{"compound": "C19H18O3", "space_group": "P-1", "method": "r2SCAN+rVV10", "C 2p orbital occupancy per atom": 2.8, "barycentre of the filled part of the C 2p band referenced to the valence band edge E_v [eV]": -5.05, "H 1s orbital occupancy per atom": 0.7, "barycentre of the filled part of the H 1s band referenced to the valence band edge E_v [eV]": -5.70, "O 2p orbital occupancy per atom": 4.3, "barycentre of the filled part of the O 2p band referenced to the valence band edge E_v [eV]": -4.43}
{"compound": "MgCo2Cl6", "space_group": "C2/m, monoclinic", "method": "r2SCAN+U+rVV10", "Co 3d orbital occupancy per atom": 7.2, "barycentre of the filled part of the Co 3d band referenced to the valence band edge E_v [eV]": -2.94, "Cl 3p orbital occupancy per atom": 5.6, "barycentre of the filled part of the Cl 3p band referenced to the valence band edge E_v [eV]": -2.06}
{"compound": "Sc2AlSnC", "space_group": "P4/mmm", "method": "r²SCAN", "Sc 3d orbital occupancy per atom": 1.9, "Sc 3d-band center vs. E_F (occupied states) [eV]": -2.77, "Al 3p orbital occupancy per atom": 1.9, "Sn 5s orbital occupancy per atom": 1.4, "Sn 5s-band center vs. E_F (occupied states) [eV]": -8.23, "Sn 5p orbital occupancy per atom": 3.2}
{"compound": "Ga2SnO4", "space_group": "Ama2, orthorhombic", "method": "r²SCAN", "Ga 4s orbital occupancy per atom": 0.5, "barycentre of the filled part of the Ga 4s band referenced to the valence band edge E_v [eV]": -6.37, "Ga 4p orbital occupancy per atom": 0.8, "barycentre of the filled part of the Ga 4p band referenced to the valence band edge E_v [eV]": -4.08, "Sn 5s orbital occupancy per atom": 1.6, "barycentre of the filled part of the Sn 5s band referenced to the valence band edge E_v [eV]": -3.51}
{"compound": "NdNi2Sn2", "space_group": "I4/mmm", "method": "r²SCAN", "Sn 5p orbital occupancy per atom": 3.0, "Sn 5p-band center vs. E_F (occupied states) [eV]": -2.99}
{"compound": "SrLaPd2", "space_group": "Amm2, orthorhombic", "method": "r²SCAN", "La 5d orbital occupancy per atom": 2.1, "La 5d-band center vs. E_F (occupied states) [eV]": -2.25, "La 4f orbital occupancy per atom": 0.2, "La 4f-band center vs. E_F (occupied states) [eV]": -2.36, "Pd 4d orbital occupancy per atom": 9.4, "Pd 4d-band center vs. E_F (occupied states) [eV]": -3.09}
{"compound": "ScIr3Si7", "space_group": "R-3c, rhombohedral", "method": "r²SCAN", "Sc 3d orbital occupancy per atom": 1.8, "Sc 3d-band center vs. E_F (occupied states) [eV]": -3.55, "Ir 5d orbital occupancy per atom": 8.0, "Ir 5d-band center vs. E_F (occupied states) [eV]": -4.85, "Si 3p orbital occupancy per atom": 2.7, "Si 3p-band center vs. E_F (occupied states) [eV]": -5.62}
{"compound": "LaTi2Ir2", "space_group": "I4/mmm, tetragonal", "method": "r²SCAN", "Ir 5d orbital occupancy per atom": 8.0, "Ir 5d-band center vs. E_F (occupied states) [eV]": -3.22}
{"compound": "BaAm(PO4)2", "space_group": "C2/c, monoclinic", "method": "r²SCAN", "Ba 5p orbital occupancy per atom": 6.0, "barycentre of the filled part of the Ba 5p band referenced to the valence band edge E_v [eV]": -10.41, "Am 6d orbital occupancy per atom": 1.3, "barycentre of the filled part of the Am 6d band referenced to the valence band edge E_v [eV]": -4.08, "Am 5f orbital occupancy per atom": 5.8, "barycentre of the filled part of the Am 5f band referenced to the valence band edge E_v [eV]": -1.26}
{"compound": "HoCuPb", "space_group": "P63mc", "method": "r²SCAN", "Ho 5d orbital occupancy per atom": 2.2, "Ho 5d-band center vs. E_F (occupied states) [eV]": -2.63, "Cu 3d orbital occupancy per atom": 9.7, "Cu 3d-band center vs. E_F (occupied states) [eV]": -3.48, "Pb 6s orbital occupancy per atom": 1.5, "Pb 6s-band center vs. E_F (occupied states) [eV]": -9.54}
{"compound": "Y4Co3Ga16", "space_group": "P4/mmm, tetragonal", "method": "r²SCAN", "Y 4d orbital occupancy per atom": 2.4, "Y 4d-band center vs. E_F (occupied states) [eV]": -2.87, "Co 3d orbital occupancy per atom": 8.0, "Co 3d-band center vs. E_F (occupied states) [eV]": -1.70, "Ga 4s orbital occupancy per atom": 1.1, "Ga 4s-band center vs. E_F (occupied states) [eV]": -6.55}
{"compound": "Ba2CrO5", "space_group": "C2/m, monoclinic", "method": "r²SCAN", "Ba 5p orbital occupancy per atom": 5.9, "barycentre of the filled part of the Ba 5p band referenced to the valence band edge E_v [eV]": -11.02, "Cr 3d orbital occupancy per atom": 3.9, "barycentre of the filled part of the Cr 3d band referenced to the valence band edge E_v [eV]": -5.29, "O 2p orbital occupancy per atom": 4.9, "barycentre of the filled part of the O 2p band referenced to the valence band edge E_v [eV]": -3.17}
{"compound": "PbVO2(SeO3)F", "space_group": "Pbca", "method": "r²SCAN", "Se 4p orbital occupancy per atom": 2.1, "barycentre of the filled part of the Se 4p band referenced to the valence band edge E_v [eV]": -4.58, "O 2p orbital occupancy per atom": 4.8, "barycentre of the filled part of the O 2p band referenced to the valence band edge E_v [eV]": -2.45, "F 2p orbital occupancy per atom": 5.6, "barycentre of the filled part of the F 2p band referenced to the valence band edge E_v [eV]": -3.26}
{"compound": "AgGa4Al", "space_group": "C2/c, monoclinic", "method": "r²SCAN", "Al 3p orbital occupancy per atom": 1.9, "Al 3p-band center vs. E_F (occupied states) [eV]": -4.18}
{"compound": "Sr2AuSi", "space_group": "Amm2, orthorhombic", "method": "r²SCAN", "Au 5d orbital occupancy per atom": 9.7, "Au 5d-band center vs. E_F (occupied states) [eV]": -5.08, "Si 3p orbital occupancy per atom": 3.9, "Si 3p-band center vs. E_F (occupied states) [eV]": -2.01}
{"compound": "Rb2PaF7", "space_group": "C2/c", "method": "r²SCAN", "F 2p orbital occupancy per atom": 5.5, "barycentre of the filled part of the F 2p band referenced to the valence band edge E_v [eV]": -1.28}
{"compound": "ScPtIn", "space_group": "P-62m, hexagonal", "method": "r²SCAN", "Sc 3d orbital occupancy per atom": 1.8, "Sc 3d-band center vs. E_F (occupied states) [eV]": -2.16, "Pt 5d orbital occupancy per atom": 9.0, "Pt 5d-band center vs. E_F (occupied states) [eV]": -3.46, "In 5s orbital occupancy per atom": 1.2, "In 5s-band center vs. E_F (occupied states) [eV]": -6.09}
{"compound": "NiAuBi4", "space_group": "C2/c, monoclinic", "method": "r2SCAN+rVV10", "Ni 3d orbital occupancy per atom": 8.9, "Ni 3d-band center vs. E_F (occupied states) [eV]": -2.06, "Au 5d orbital occupancy per atom": 9.7, "Au 5d-band center vs. E_F (occupied states) [eV]": -4.68, "Bi 6s orbital occupancy per atom": 1.9, "Bi 6s-band center vs. E_F (occupied states) [eV]": -11.07}
{"compound": "Ca6AgAu", "space_group": "I4/mmm, tetragonal", "method": "r²SCAN", "Ag 4d orbital occupancy per atom": 9.9, "Ag 4d-band center vs. E_F (occupied states) [eV]": -5.09, "Au 5d orbital occupancy per atom": 9.9, "Au 5d-band center vs. E_F (occupied states) [eV]": -4.60}
{"compound": "Ac2MgH8", "space_group": "Imm2", "method": "r²SCAN", "Ac 6d orbital occupancy per atom": 2.0, "barycentre of the filled part of the Ac 6d band referenced to the valence band edge E_v [eV]": -2.54, "Ac 5f orbital occupancy per atom": 0.5, "barycentre of the filled part of the Ac 5f band referenced to the valence band edge E_v [eV]": -1.60, "H 1s orbital occupancy per atom": 1.2, "barycentre of the filled part of the H 1s band referenced to the valence band edge E_v [eV]": -2.22}
{"compound": "Ba3CeMgS6", "space_group": "R-3c, rhombohedral", "method": "r2SCAN+rVV10", "Ba 5p orbital occupancy per atom": 6.0, "barycentre of the filled part of the Ba 5p band referenced to the valence band edge E_v [eV]": -11.68, "Ce 5d orbital occupancy per atom": 2.2, "Ce 4f orbital occupancy per atom": 1.0, "barycentre of the filled part of the Ce 4f band referenced to the valence band edge E_v [eV]": -0.71, "S 3p orbital occupancy per atom": 5.1}
{"compound": "MgZr2N3", "space_group": "Pnma, orthorhombic", "method": "r²SCAN", "Zr 4d orbital occupancy per atom": 2.3, "Zr 4d-band center vs. E_F (occupied states) [eV]": -4.44, "N 2p orbital occupancy per atom": 4.4, "N 2p-band center vs. E_F (occupied states) [eV]": -4.41}
{"compound": "Ag5Au12Ga2", "space_group": "C2/m, monoclinic", "method": "r²SCAN", "Ga 4p orbital occupancy per atom": 2.6, "Ga 4p-band center vs. E_F (occupied states) [eV]": -4.27}
{"compound": "Rb4NaCe3O8", "space_group": "R-3m", "method": "r2SCAN+U", "O 2p orbital occupancy per atom": 4.9, "O 2p-band center vs. E_F (occupied states) [eV]": -3.38}
{"compound": "Ba2Pt5Au5", "space_group": "Pmmm", "method": "r²SCAN", "Ba 5p orbital occupancy per atom": 6.0, "Ba 5p-band center vs. E_F (occupied states) [eV]": -13.15, "Pt 5d orbital occupancy per atom": 9.2, "Pt 5d-band center vs. E_F (occupied states) [eV]": -2.57, "Au 5d orbital occupancy per atom": 9.7, "Au 5d-band center vs. E_F (occupied states) [eV]": -4.35}
{"compound": "Au5Ge2", "space_group": "C2/c, monoclinic", "method": "r²SCAN", "Au 5d orbital occupancy per atom": 9.7, "Au 5d-band center vs. E_F (occupied states) [eV]": -4.56, "Ge 4s orbital occupancy per atom": 1.7, "Ge 4s-band center vs. E_F (occupied states) [eV]": -8.39, "Ge 4p orbital occupancy per atom": 2.7, "Ge 4p-band center vs. E_F (occupied states) [eV]": -3.98}
{"compound": "Cu2HfTeSe2", "space_group": "C2/m, monoclinic", "method": "r²SCAN", "Cu 3d orbital occupancy per atom": 9.7, "barycentre of the filled part of the Cu 3d band referenced to the valence band edge E_v [eV]": -2.90, "Hf 5d orbital occupancy per atom": 2.9, "Te 5s orbital occupancy per atom": 1.7, "barycentre of the filled part of the Te 5s band referenced to the valence band edge E_v [eV]": -12.18, "Te 5p orbital occupancy per atom": 4.6}
{"compound": "Nb5VMo6", "space_group": "Immm, orthorhombic", "method": "r²SCAN", "Nb 4d orbital occupancy per atom": 4.2, "Nb 4d-band center vs. E_F (occupied states) [eV]": -2.15, "V 3d orbital occupancy per atom": 3.8, "V 3d-band center vs. E_F (occupied states) [eV]": -1.46, "Mo 4d orbital occupancy per atom": 5.3, "Mo 4d-band center vs. E_F (occupied states) [eV]": -2.03}
{"compound": "K4ZnP2", "space_group": "R-3m", "method": "r2SCAN+rVV10", "K 3p orbital occupancy per atom": 6.0, "barycentre of the filled part of the K 3p band referenced to the valence band edge E_v [eV]": -14.32, "Zn 3d orbital occupancy per atom": 9.9, "barycentre of the filled part of the Zn 3d band referenced to the valence band edge E_v [eV]": -6.62, "P 3p orbital occupancy per atom": 4.7, "barycentre of the filled part of the P 3p band referenced to the valence band edge E_v [eV]": -0.85}
{"compound": "Ta3Rh7", "space_group": "C2/m, monoclinic", "method": "r²SCAN", "Ta 5d orbital occupancy per atom": 3.7, "Ta 5d-band center vs. E_F (occupied states) [eV]": -3.33, "Rh 4d orbital occupancy per atom": 8.2, "Rh 4d-band center vs. E_F (occupied states) [eV]": -3.10}
{"compound": "CaNiGeH", "space_group": "P4/nmm", "method": "r²SCAN", "H 1s orbital occupancy per atom": 1.6, "H 1s-band center vs. E_F (occupied states) [eV]": -3.55}
{"compound": "MgSb3", "space_group": "Pmm2", "method": "r2SCAN+rVV10", "Sb 5s orbital occupancy per atom": 1.8, "Sb 5s-band center vs. E_F (occupied states) [eV]": -9.12, "Sb 5p orbital occupancy per atom": 3.6, "Sb 5p-band center vs. E_F (occupied states) [eV]": -2.73}